Calculations on a (1 0 2̄) slab of O₅V₂ [P2₁/c] (on: anion) with r2SCAN+U yield a ΔE_H* (anion site) of -1.00 eV.